Formula & Space group & Method & Result \\
\hline
BaRu4Sb12 & Im-3, #204 & r2SCAN & antimony 5p occupation number per atom 3.3; band center ε_5p − E_F of occupied Sb states -2.68 eV \\
La2TiS5 & Pnma, #62 & r2SCAN & lanthanum 5d occupation number per atom 1.8; lanthanum 4f occupation number per atom 0.2; centroid of the occupied La 4f PDOS (E_VBM = 0) -2.05 eV; titanium 3d occupation number per atom 2.5; centroid of the occupied Ti 3d PDOS (E_VBM = 0) -2.69 eV; sulfur 3p occupation number per atom 4.6 \\
Mn4AuSiC2 & P-6m2 & r2SCAN & manganese 3d occupation number per atom 5.6; band center ε_3d − E_F of occupied Mn states -3.02 eV; gold 5d occupation number per atom 9.7; band center ε_5d − E_F of occupied Au states -4.86 eV; silicon 3p occupation number per atom 2.9; band center ε_3p − E_F of occupied Si states -4.62 eV \\
Ba3Ga4Ge2 & C2/m, #12 & r2SCAN & barium 5p occupation number per atom 6.0; band center ε_5p − E_F of occupied Ba states -13.81 eV; gallium 4s occupation number per atom 1.2; band center ε_4s − E_F of occupied Ga states -6.70 eV; gallium 4p occupation number per atom 2.6; band center ε_4p − E_F of occupied Ga states -2.63 eV \\
SmIr2Ge2 & P4/nmm, #129 & r2SCAN & germanium 4p occupation number per atom 2.8; band center ε_4p − E_F of occupied Ge states -4.10 eV \\
Zr2IrGa2 & P4/mbm, #127 & r2SCAN & gallium 4p occupation number per atom 2.4; band center ε_4p − E_F of occupied Ga states -2.91 eV \\
Sc3Mg2Pd2 & C2/m, #12 & r2SCAN & scandium 3d occupation number per atom 1.9; band center ε_3d − E_F of occupied Sc states -1.71 eV; palladium 4d occupation number per atom 9.3; band center ε_4d − E_F of occupied Pd states -3.83 eV \\
CoPdPt14 & Amm2, #38 & r2SCAN & cobalt 3d occupation number per atom 7.5; band center ε_3d − E_F of occupied Co states -2.94 eV; palladium 4d occupation number per atom 9.3; band center ε_4d − E_F of occupied Pd states -2.92 eV; platinum 5d occupation number per atom 8.9; band center ε_5d − E_F of occupied Pt states -3.41 eV \\
Sc12AgIn3 & P4/mmm, #123 & r2SCAN & scandium 3d occupation number per atom 1.8; band center ε_3d − E_F of occupied Sc states -1.02 eV; silver 4d occupation number per atom 9.7; band center ε_4d − E_F of occupied Ag states -4.85 eV; indium 5s occupation number per atom 1.3; band center ε_5s − E_F of occupied In states -5.85 eV \\
CrNiRuGa & F-43m, #216 & r2SCAN & gallium 4s occupation number per atom 1.2; band center ε_4s − E_F of occupied Ga states -7.57 eV; gallium 4p occupation number per atom 2.4; band center ε_4p − E_F of occupied Ga states -4.01 eV \\
TlBiHgF6 & P-31c & r2SCAN & thallium 6s occupation number per atom 1.9; centroid of the occupied Tl 6s PDOS (E_VBM = 0) -2.00 eV; thallium 6p occupation number per atom 0.3; centroid of the occupied Tl 6p PDOS (E_VBM = 0) -3.04 eV; bismuth 6s occupation number per atom 1.9; centroid of the occupied Bi 6s PDOS (E_VBM = 0) -7.66 eV \\
Sc6Ga2CO & P4/mmm, #123 & r2SCAN & scandium 3d occupation number per atom 1.8; band center ε_3d − E_F of occupied Sc states -2.27 eV; gallium 4s occupation number per atom 1.3; band center ε_4s − E_F of occupied Ga states -6.63 eV; gallium 4p occupation number per atom 2.9; band center ε_4p − E_F of occupied Ga states -2.06 eV \\
BiNi2Te3 & P-3m1 & r²SCAN+rVV10 & bismuth 6s occupation number per atom 1.9; band center ε_6s − E_F of occupied Bi states -11.05 eV; bismuth 6p occupation number per atom 3.1; band center ε_6p − E_F of occupied Bi states -3.13 eV; nickel 3d occupation number per atom 8.9; band center ε_3d − E_F of occupied Ni states -2.43 eV \\
NbV2W & P4/mmm & r2SCAN & niobium 4d occupation number per atom 4.4; band center ε_4d − E_F of occupied Nb states -1.84 eV; vanadium 3d occupation number per atom 3.9; band center ε_3d − E_F of occupied V states -1.47 eV; tungsten 5d occupation number per atom 5.0; band center ε_5d − E_F of occupied W states -2.18 eV \\
Sn2TaNbSe4 & P-6m2, #187 & r2SCAN & niobium 4d occupation number per atom 4.3; band center ε_4d − E_F of occupied Nb states -2.72 eV; selenium 4p occupation number per atom 4.4; band center ε_4p − E_F of occupied Se states -3.68 eV \\
Gd2Zn(SO4)2(TeO3)2 & P-1, #2 & r2SCAN & tellurium 5s occupation number per atom 1.3; centroid of the occupied Te 5s PDOS (E_VBM = 0) -7.78 eV; tellurium 5p occupation number per atom 1.9; centroid of the occupied Te 5p PDOS (E_VBM = 0) -3.85 eV; sulfur 3p occupation number per atom 1.2; centroid of the occupied S 3p PDOS (E_VBM = 0) -6.55 eV \\
Ce7Rh3 & P63mc, #186 & r2SCAN & cerium 5d occupation number per atom 2.2; band center ε_5d − E_F of occupied Ce states -1.62 eV; cerium 4f occupation number per atom 1.1; band center ε_4f − E_F of occupied Ce states -0.32 eV; rhodium 4d occupation number per atom 8.2; band center ε_4d − E_F of occupied Rh states -2.83 eV \\
Sr4RhI3 & P2/c, #13 & r²SCAN+rVV10 & rhodium 4d occupation number per atom 9.1; band center ε_4d − E_F of occupied Rh states -1.93 eV; iodine 5p occupation number per atom 5.7; band center ε_5p − E_F of occupied I states -5.45 eV \\
LaScZn & P4/nmm, #129 & r2SCAN & zinc 3d occupation number per atom 9.9; band center ε_3d − E_F of occupied Zn states -7.23 eV \\
Hf3ZrNi2 & Cmcm, #63 & r2SCAN & hafnium 5d occupation number per atom 3.1; band center ε_5d − E_F of occupied Hf states -1.76 eV; zirconium 4d occupation number per atom 3.2; band center ε_4d − E_F of occupied Zr states -1.57 eV; nickel 3d occupation number per atom 8.8; band center ε_3d − E_F of occupied Ni states -2.42 eV \\
NiRh3In4 & I4/mmm & r2SCAN & indium 5p occupation number per atom 2.1; band center ε_5p − E_F of occupied In states -4.21 eV \\
Ba5La3Se8 & R-3m, #166 & r²SCAN+rVV10 & barium 5p occupation number per atom 6.0; band center ε_5p − E_F of occupied Ba states -14.34 eV; lanthanum 5d occupation number per atom 2.0; lanthanum 4f occupation number per atom 0.2; band center ε_4f − E_F of occupied La states -2.94 eV; selenium 4p occupation number per atom 5.0 \\
ScCoSn & Pnma, #62 & r2SCAN & scandium 3d occupation number per atom 1.9; band center ε_3d − E_F of occupied Sc states -1.84 eV; cobalt 3d occupation number per atom 7.9; band center ε_3d − E_F of occupied Co states -2.04 eV; tin 5s occupation number per atom 1.4; band center ε_5s − E_F of occupied Sn states -8.07 eV \\
C14H18N4O3 & P-1, #2 & r²SCAN+rVV10 & nitrogen 2p occupation number per atom 3.9; centroid of the occupied N 2p PDOS (E_VBM = 0) -4.63 eV \\